We ran r2SCAN meta-GGA on the (130) surface of HfTiZnN (space group Cmcm) and found that its specific surface energy is 2.06 J/m2.